Simulation summary

Compound & Method & Remark & Result & measured \\
\hline
R-3m AgScO2(0001)/P63/mmc WSe2(0001) heterojunction & r2SCAN+rVV10 with HSE06 band edges & - & valence offset (film less substrate) 0.326 eV; conduction offset (film less substrate) 2.43 eV & - \\
P-3m1 SrMg2Sb2(0001)/P4/nmm LaSF(001) heterojunction & r2SCAN+rVV10 with HSE06 band edges & - & valence offset (film less substrate) 2.50 eV; conduction offset (film less substrate) 1.44 eV & - \\
Cmcm SnSe(010) on Pnma SrHfO3(010) & r2SCAN+rVV10 with HSE06 band edges & - & valence offset (film less substrate) 2.92 eV; conduction offset (film less substrate) -2.33 eV & - \\
P4/nmm WO3(001) on I4/mmm Sr2TiO4(001) & r2SCAN+rVV10 with HSE06 band edges & - & valence offset (film less substrate) -2.23 eV; conduction offset (film less substrate) -4.10 eV & - \\
F-43m ZnSe(111)A/R-3m Bi2Se3(0001) heterojunction & r2SCAN+rVV10 with HSE06 band edges & - & valence offset (film less substrate) 0.672 eV; conduction offset (film less substrate) 2.79 eV & - \\
P63/mmc MoSe2(0001)/P2/c LuTaO4(010) heterojunction & r2SCAN+rVV10 with HSE06 band edges & - & valence offset (film less substrate) 3.43 eV; conduction offset (film less substrate) -0.88 eV & - \\
P63/mmc InSe(0001)/Pnma GeS(001) heterojunction & r2SCAN+rVV10 with HSE06 band edges & - & valence offset (film less substrate) -0.631 eV; conduction offset (film less substrate) -1.20 eV & - \\
I-42m Cu2CdSiTe4(001)/Pm-3m BaSnO3(100) heterojunction & r2SCAN+rVV10 with HSE06 band edges & - & valence offset (film less substrate) 1.69 eV; conduction offset (film less substrate) 0.241 eV & - \\
Fm-3m NaF(100)/P4/nmm NdOCl(001) heterojunction & r2SCAN+rVV10 with HSE06 band edges & 4f levels left out & valence offset (film less substrate) -0.35 eV; conduction offset (film less substrate) 2.55 eV & - \\
P63mc BeO(11-20)/P42/mnm SnO2(100) heterojunction & r2SCAN+rVV10 with HSE06 band edges & - & valence offset (film less substrate) 0.35 eV; conduction offset (film less substrate) 7.09 eV & - \\
P41212 TeO2(100)/C2/c Y2SiO5(11-1) heterojunction & r2SCAN+rVV10 with HSE06 band edges & - & valence offset (film less substrate) 1.23 eV; conduction offset (film less substrate) -1.21 eV & - \\
Cmcm BaCu4S3(010)/P4/nmm TmOI(001) heterojunction & r2SCAN+rVV10 with HSE06 band edges & 4f levels left out & valence offset (film less substrate) 3.06 eV; conduction offset (film less substrate) -0.08 eV & - \\
Pm-3m SrTiO3(100) on I4/mmm OsAl2(001) & r2SCAN+rVV10 with HSE06 band edges & - & valence offset (film less substrate) -2.81 eV; conduction offset (film less substrate) -0.513 eV & - \\
Pm-3m Ca3PN(110)/Fm-3m Li3Sb(110) heterojunction & r2SCAN+rVV10 with HSE06 band edges & - & valence offset (film less substrate) 0.52 eV; conduction offset (film less substrate) 1.11 eV & - \\
Pa-3 RuSe2(100)/Fm-3m SrS(100) heterojunction & r2SCAN+rVV10 with HSE06 band edges & - & valence offset (film less substrate) 0.400 eV; conduction offset (film less substrate) -1.79 eV & - \\
Ia-3 Dy2O3(110)/Ia-3 Gd2O3(110) heterojunction & r2SCAN+rVV10 with HSE06 band edges & 4f levels left out & valence offset (film less substrate) -0.0536 eV; conduction offset (film less substrate) 0.0467 eV & - \\
Fm-3m SrSe(100)/P21/c La2SiO5(010) heterojunction & r2SCAN+rVV10 with HSE06 band edges & - & valence offset (film less substrate) 2.68 eV; conduction offset (film less substrate) -0.63 eV & - \\
F-43m CdS(110)/I-42d CuAlTe2(110) heterojunction, fit 4 & r2SCAN+rVV10 with dielectric-dependent hybrid r2SCAN band edges & this method missed its lab check & valence offset (film less substrate) -1.59 eV; conduction offset (film less substrate) -1.22 eV & - \\
Fdd2 PdF4(010)/P21/c ZrO2(110) heterojunction & r2SCAN+rVV10 with HSE06 band edges & - & valence offset (film less substrate) -1.15 eV; conduction offset (film less substrate) -3.39 eV & - \\
F-43m CuBr(110)/P-4m2 AlGaAs2(112) [zincblende (110)] heterojunction, fit 2 & hybrid DFT (HSE06) & not checked against measurements & valence offset (film less substrate) -0.39 eV; conduction offset (film less substrate) 0.03 eV & - \\
P42/m PdS(101) on I41/amd HfSiO4(101), fit 2 & r2SCAN+rVV10 with HSE06 band edges & - & valence offset (film less substrate) 1.06 eV; conduction offset (film less substrate) -5.35 eV & - \\
P-3m1 Ba5Nb4O15(0001) on Pn-3m Cu2O(111) & r2SCAN+rVV10 with HSE06 band edges & - & valence offset (film less substrate) -2.74 eV; conduction offset (film less substrate) -0.594 eV & - \\
Fddd SrN6(011) on F-43m NbFeSb(110) & r2SCAN+rVV10 with HSE06 band edges & - & valence offset (film less substrate) -2.24 eV; conduction offset (film less substrate) 1.42 eV & - \\
R-3m CuCrO2(1-102) on P-4m2 InGaP2(100) [zincblende (110)], fit 2 & r2SCAN+rVV10 with HSE06 band edges & - & valence offset (film less substrate) -0.550 eV; conduction offset (film less substrate) 0.929 eV & - \\
I-42d CuGaS2(110)/I-42d CuAlS2(110) heterojunction & r2SCAN+rVV10 with dielectric-dependent hybrid r2SCAN band edges & - & valence offset (film less substrate) 0.41 eV & - \\
Pnma LaLuO3(001)/R-3m NaYS2(10-14) heterojunction & r2SCAN+rVV10 with HSE06 band edges & - & valence offset (film less substrate) -0.957 eV; conduction offset (film less substrate) 2.42 eV & - \\
Pnma La2TiO5(001)/Pm-3m SrTiO3(110) heterojunction & r2SCAN+rVV10 with HSE06 band edges & - & valence offset (film less substrate) -0.539 eV; conduction offset (film less substrate) 1.22 eV & - \\
I-42d SiO2(101)/F-43m GaN(110) heterojunction & r2SCAN+rVV10 with HSE06 band edges & - & valence offset (film less substrate) -1.92 eV; conduction offset (film less substrate) 2.90 eV & the interface of GaN with SiO2: valence band offset = 3.2 eV (GaN's edge is the higher, PEALD SiO2, XPS), conduction band offset = 3.6 eV (SiO2's edge is the higher, MBE film, in situ XPS/UPS) \\
Pnma BaCO3(100)/R-3c Ga2O3(10-11) heterojunction & r2SCAN+rVV10 with HSE06 band edges & - & valence offset (film less substrate) 0.02 eV; conduction offset (film less substrate) 1.65 eV & - \\
Cc Cu2SiS3(010)/Fd-3m Y2Ti2O7(110) heterojunction & r2SCAN+rVV10 with HSE06 band edges & - & valence offset (film less substrate) 2.74 eV; conduction offset (film less substrate) 0.749 eV & - \\
P-4m2 CdZnTe2(100) [zincblende (110)]/P21/c TaON(11-1) heterojunction & r2SCAN+rVV10 with HSE06 band edges & - & valence offset (film less substrate) 1.96 eV; conduction offset (film less substrate) 0.41 eV & - \\
P63/mmc SrCuAs(10-10) on Fm-3m BaO(100) & r2SCAN+rVV10 with HSE06 band edges & - & valence offset (film less substrate) 2.39 eV; conduction offset (film less substrate) -0.316 eV & - \\